Calculated properties

formula, symmetry, theory, remark, bulk over shear modulus, longitudinal sound speed [km/s], transverse sound speed [km/s], mean sound speed [km/s], Debye temperature [K], minimum lattice thermal conductivity [W/(m K)]
Ti2Ni2Ir2GaAl, "P-4m2, #115", DFT-r2SCAN, "metallic, and in good metals electrons carry most of the heat", 2.61, 5.49, 2.77, 3.10, 389, 1.1
CaFeOSe, "Cmc21, #36", DFT-r2SCAN, -, 2.08, 5.02, 2.72, 3.03, 340, 0.82
Sc3PdPtIn3, "P-6, #174", DFT-r2SCAN, "metallic, and in good metals electrons carry most of the heat", 2.15, 4.40, 2.36, 2.63, 287, 0.68
Y2Co2Ga3, "C2/m, #12", DFT-r2SCAN, "metallic, and in good metals electrons carry most of the heat", 1.95, 4.70, 2.59, 2.89, 332, 0.82
ScIrPtGa, Pmmm, DFT-r2SCAN, "metallic, and in good metals electrons carry most of the heat", 2.68, 4.61, 2.30, 2.58, 308, 0.82
Ba2In2Sn2As, C2/m, DFT-r2SCAN, "metallic, and in good metals electrons carry most of the heat", 2.01, 2.86, 1.56, 1.74, 162, 0.32
Mn5CrO8, C2/m, r²SCAN+U, -, 3.04, 6.90, 3.30, 3.71, 495, 1.5
Bi4O5Br2, "P21, #4", DFT-r2SCAN, -, 1.64, 2.88, 1.67, 1.85, 202, 0.46